DFT results

We ran DFT (PBEsol) on Ag2HgSiSe2Te2 [#5] and found that its unit-cell volume is 446.0 Å³ and its number of formula units Z is 2.

When iron pyrite (FeS2) is calculated with DFT (PBEsol), the cell volume V is 151.3 Å³ and the number of atoms in the cell is 12.

We ran r2SCAN+rVV10 on In3TeSe3 [#148] and found that its volume of the unit cell (hexagonal axes) is 1242 Å³ and its number of formula units Z is 6.

We ran PET-MAD-S 1.6 (machine-learned potential) on Ti2CuAl4 [#160] and found that its unit cell volume (hexagonal axes, Z = 3) is 328.2 Å³ and its volume per atom is 15.63 Å³.

We ran DFT (r2SCAN) on ReTc [#51] and found that its unit cell volume is 57.84 Å³ and its number of formula units Z is 2.

When Cs2SrCaI6 [Fm-3m] is calculated with BEEF-vdW, the cell volume V is 2094 Å³ and the number of atoms in the cell is 40.

We ran DFT (r2SCAN) on Sc2AlSi2 [P4/mbm] and found that its unit cell volume is 173.3 Å³ and its number of formula units Z is 2.

When HgTl3 [#221] is calculated with DFT (r2SCAN), the unit cell volume (Z = 1) is 115.1 Å³.

When Cd3InAlO6 [#160] is calculated with DFT (PBEsol), the unit cell volume (hexagonal axes) is 465.1 Å³ and the number of atoms in the cell is 33.

When tin selenohypodiphosphate (Sn2P2Se6) [#14] is calculated with revPBE+D3, the unit cell volume is 478.0 Å³ and the number of atoms in the cell is 20.

When TiTaC2 [#166] is calculated with DFT (r2SCAN), the unit cell volume (hexagonal axes, 12 atoms) is 127.8 Å³.

We ran DFT (r2SCAN) on BaCaSiO4 [#62] and found that its unit cell volume is 390.3 Å³, its number of formula units Z is 4 and its volume per atom is 13.94 Å³.

We ran DFT-LDA on In3AuSn [Cm] and found that its cell volume (Z = 2) is 238.9 Å³.

When Zr3SiO8 [#47] is calculated with DFT (PBEsol), the unit-cell volume is 121.8 Å³ and the number of formula units Z is 1.

When Rb4La3YS8 [R-3m] is calculated with r2SCAN+rVV10, the unit cell volume (hexagonal axes) is 1417 Å³ and the number of atoms in the cell is 48.

When platinum dibismuthide (PtBi2) [#164] is calculated with DFT (PBE), the unit cell volume is 84.95 Å³ and the number of atoms in the cell is 3.